zircon-type TaBO₄ by r2SCAN -> formation enthalpy -2.93 eV per atom
AgCuS (Cmcm) by r2SCANh -> formation enthalpy -0.22 eV per atom
LuScIr₂ (No. 225) by PBE -> formation enthalpy -0.93 eV per atom
Tl₂Cu₂GeS₄ (No. 72) by HSE06+D3 -> formation enthalpy -0.42 eV per atom